crystal  space group  system  theory  remark  result
orthorhombic As2Ca2Mn  Ibam  temperature: 300 K  DFT (r2SCAN)  -  lattice thermal conductivity along the a axis within a single 100 nm grain 2.2 W m⁻¹ K⁻¹; lattice thermal conductivity along the b axis within a single 100 nm grain 1.5 W m⁻¹ K⁻¹; lattice contribution to the thermal conductivity along c within one grain of size 100 nm 3.0 W m⁻¹ K⁻¹
rhombohedral Br8K3Tl3V  R-3m  -  r2SCAN+U+rVV10 shifted to the HSE06 gap  -  optical absorption edge at 1 μm⁻¹ (direct transitions only) 4.66 eV; calculated optical absorption onset relative to Eg 1.13 eV; optical absorption edge at 10 μm⁻¹ (direct transitions only) 5.53 eV; α_dir(589 nm) 0.00 per μm; limiting efficiency of a 0.5-micrometre-thick solar cell based on the direct absorption spectrum 0.2 %
trigonal CaSe2Si2  P-3m1  -  r2SCAN+rVV10  -  cell volume per atom 24.4 Å3/atom
K2SeS3  P21/c  -  r2SCAN+rVV10  -  cell volume per atom 30.6 Å3/atom
Sr2Fe2O5  Pbcm  -  r2SCAN+U  -  compression modulus 128 GPa
orthorhombic BaGa4O7  Pmn21  Cl_O, 4b site (0.13, 0.72, 0.86)  r2SCAN with HSE06 band edges  further charges may be stable  (-1/+1) charge transition level above the VBM 4.53 eV
Co2AgCu2  R-3m  -  DFT-PBEsol  -  cell volume per atom 12.2 Å3/atom
CdInF5  C2/c  -  r2SCAN + SOC  -  Eg (r2SCAN+SOC) 4.08 eV
triclinic Ag2CrF8  P-1  -  DFT (r2SCAN)  -  second-order elastic constant C24 2.0 GPa; second-order elastic constant C25 2.3 GPa; second-order elastic constant C26 -1.6 GPa; second-order elastic constant C34 -2.5 GPa; second-order elastic constant C35 3.4 GPa; second-order elastic constant C36 0.6 GPa
orthorhombic CoCuS4Zr  Imma  conduction electrons  r2SCAN + SOC  The undoped crystal's own electrons and holes change the coefficient by 10 μV/K or more up to 10¹⁸ per cm³ at 300 K, up to 10²⁰ at 600 K and up to 10²⁰ at 900 K, and the second set's often at heavier doping and lower temperature too. Those values hang on the gap, and on giving electrons and holes the same relaxation time. r2SCAN usually makes a gap too narrow  Seebeck coefficient α for a doping density of 1e+18/cm³ at 900 K -38 uV/K; Seebeck coefficient α for a doping density of 1e+19/cm³ at 900 K -57 uV/K; Seebeck coefficient α for a doping density of 1e+20/cm³ at 900 K -191 uV/K; Seebeck coefficient α for a doping density of 1e+21/cm³ at 900 K -169 uV/K
trigonal Ni8Zn3Zr  P3m1  -  DFT (r2SCAN)  -  Zr 4d partial density of states at the Fermi level per eV per Zr atom 0.62; Ni 3d partial density of states at the Fermi level per eV per Ni atom 1.03; Zn 3d partial density of states at the Fermi level per eV per Zn atom 0.010
Sc6Ge2PTe3  C2/m  -  DFT (r2SCAN)  -  R(450 nm) 38 %; R(550 nm) 39 %; R(633 nm) 44 %; R(650 nm) 45 %
a-Ta0.6Zr0.4O2.3/GaN insulator-semiconductor interface  -  -  dielectric-dependent PBE0  a learned potential made the glass  calculated insulator band gap 5.49 eV
monoclinic N6Ta3Zr  P21/m  -  DFT (r2SCAN)  -  mean net atomic charge of Zr from Bader analysis 2.26 e; mean net atomic charge of Ta from Bader analysis 2.58 e; mean net atomic charge of N from Bader analysis -1.67 e
C5H8N10  P21  -  r2SCAN+rVV10  -  nearest-neighbour H–N distance 1.01 Å; nearest-neighbour C–N distance 1.16 Å; dNN(N–N) 1.32 Å
monoclinic NdO12Sr3Ti4  Pm  -  r2SCAN+U  -  net magnetic moment excluding 4f moments 1 μB per formula unit; magnetic polarization J with 4f moments omitted 0.049 T; P(EF) in % without 4f magnetic moments 91